DFT results

HSE06+SOC gives holes in monoclinic BiLa2O5 [P21/c, monoclinic] a Seebeck coefficient at 300 K and a carrier concentration of 1e+18 cm⁻³ of 18 μV K⁻¹, a Seebeck coefficient at 300 K and a carrier concentration of 1e+19 cm⁻³ of 185 μV K⁻¹, a Seebeck coefficient at 300 K and a carrier concentration of 1e+20 cm⁻³ of 141 μV K⁻¹ and a Seebeck coefficient at 300 K and a carrier concentration of 1e+21 cm⁻³ of 31 μV K⁻¹.

HSE06+SOC predicts that holes in tetragonal Ga2MgSiN4 [I-42m, tetragonal] has a Seebeck coefficient at 300 K and a carrier concentration of 1e+18 cm⁻³ of 576 μV K⁻¹, a Seebeck coefficient at 300 K and a carrier concentration of 1e+19 cm⁻³ of 380 μV K⁻¹, a Seebeck coefficient at 300 K and a carrier concentration of 1e+20 cm⁻³ of 204 μV K⁻¹ and a Seebeck coefficient at 300 K and a carrier concentration of 1e+21 cm⁻³ of 133 μV K⁻¹.

r²SCAN+SOC gives holes in monoclinic HfAsO4F [C2/m, monoclinic] (remark: The holes are so heavy that they may hop rather than move in bands, which the calculation assumes) a Seebeck coefficient at 300 K and a carrier concentration of 1e+18 cm⁻³ of 794 μV K⁻¹, a Seebeck coefficient at 300 K and a carrier concentration of 1e+19 cm⁻³ of 595 μV K⁻¹, a Seebeck coefficient at 300 K and a carrier concentration of 1e+20 cm⁻³ of 397 μV K⁻¹ and a Seebeck coefficient at 300 K and a carrier concentration of 1e+21 cm⁻³ of 197 μV K⁻¹.

HSE06+SOC gives electrons in orthorhombic PtScP [Pnma, orthorhombic] a Seebeck coefficient at 300 K and a carrier concentration of 1e+18 cm⁻³ of -7 μV K⁻¹, a Seebeck coefficient at 300 K and a carrier concentration of 1e+19 cm⁻³ of -8 μV K⁻¹, a Seebeck coefficient at 300 K and a carrier concentration of 1e+20 cm⁻³ of -14 μV K⁻¹ and a Seebeck coefficient at 300 K and a carrier concentration of 1e+21 cm⁻³ of -14 μV K⁻¹.

r²SCAN+SOC predicts that electrons in trigonal SnBi4S7 [P-3m1, trigonal] (remark: The undoped crystal's own electrons and holes change the coefficient by 10 μV/K or more up to 10¹⁸ per cm³ at 300 K, up to 10¹⁹ at 600 K and up to 10¹⁹ at 900 K, and the second set's often at heavier doping and lower temperature too. Those values hang on the gap, and on giving electrons and holes the same relaxation time. r2SCAN usually makes a gap too narrow. HSE06 gives these bands a gap of 0.50 eV) has a Seebeck coefficient at 300 K and a carrier concentration of 1e+18 cm⁻³ of -340 μV K⁻¹, a Seebeck coefficient at 300 K and a carrier concentration of 1e+19 cm⁻³ of -168 μV K⁻¹ and a Seebeck coefficient at 300 K and a carrier concentration of 1e+20 cm⁻³ of -42 μV K⁻¹.

r²SCAN+SOC predicts that electrons in triclinic Mg(H2PO4)2·4H2O [P-1, triclinic] has a Seebeck coefficient at 300 K and a carrier concentration of 1e+18 cm⁻³ of -406 μV K⁻¹, a Seebeck coefficient at 300 K and a carrier concentration of 1e+19 cm⁻³ of -215 μV K⁻¹ and a Seebeck coefficient at 300 K and a carrier concentration of 1e+20 cm⁻³ of -68 μV K⁻¹.

HSE06+SOC gives electrons in monoclinic ZrSrGe2O7 [C2, monoclinic] a Seebeck coefficient at 300 K and a carrier concentration of 1e+18 cm⁻³ of -399 μV K⁻¹, a Seebeck coefficient at 300 K and a carrier concentration of 1e+19 cm⁻³ of -209 μV K⁻¹ and a Seebeck coefficient at 300 K and a carrier concentration of 1e+20 cm⁻³ of -67 μV K⁻¹.

HSE06+SOC gives electrons in CsS3 [P-1] a Seebeck coefficient at 300 K and a carrier concentration of 1e+18 cm⁻³ of -586 μV K⁻¹, a Seebeck coefficient at 300 K and a carrier concentration of 1e+19 cm⁻³ of -388 μV K⁻¹, a Seebeck coefficient at 300 K and a carrier concentration of 1e+20 cm⁻³ of -196 μV K⁻¹ and a Seebeck coefficient at 300 K and a carrier concentration of 1e+21 cm⁻³ of -29 μV K⁻¹.

r²SCAN+SOC gives holes in orthorhombic BiSbO3 [Pnnm, orthorhombic] a Seebeck coefficient at 300 K and a carrier concentration of 1e+18 cm⁻³ of 694 μV K⁻¹, a Seebeck coefficient at 300 K and a carrier concentration of 1e+19 cm⁻³ of 496 μV K⁻¹, a Seebeck coefficient at 300 K and a carrier concentration of 1e+20 cm⁻³ of 300 μV K⁻¹ and a Seebeck coefficient at 300 K and a carrier concentration of 1e+21 cm⁻³ of 126 μV K⁻¹.

HSE06+SOC predicts that electrons in rhombohedral ScY2LaSe6 [R3, rhombohedral] has a Seebeck coefficient at 300 K and a carrier concentration of 1e+18 cm⁻³ of -667 μV K⁻¹, a Seebeck coefficient at 300 K and a carrier concentration of 1e+19 cm⁻³ of -469 μV K⁻¹, a Seebeck coefficient at 300 K and a carrier concentration of 1e+20 cm⁻³ of -275 μV K⁻¹ and a Seebeck coefficient at 300 K and a carrier concentration of 1e+21 cm⁻³ of -106 μV K⁻¹.

HSE06+SOC gives electrons in monoclinic SnHgCu2Se2S2 [C2, monoclinic] a Seebeck coefficient at 300 K and a carrier concentration of 1e+18 cm⁻³ of -178 μV K⁻¹ and a Seebeck coefficient at 300 K and a carrier concentration of 1e+19 cm⁻³ of -64 μV K⁻¹.

HSE06+SOC predicts that electrons in triclinic C18H26K2N2O4S4 [P-1, triclinic] has a Seebeck coefficient at 300 K and a carrier concentration of 1e+18 cm⁻³ of -689 μV K⁻¹, a Seebeck coefficient at 300 K and a carrier concentration of 1e+19 cm⁻³ of -490 μV K⁻¹, a Seebeck coefficient at 300 K and a carrier concentration of 1e+20 cm⁻³ of -291 μV K⁻¹ and a Seebeck coefficient at 300 K and a carrier concentration of 1e+21 cm⁻³ of -84 μV K⁻¹.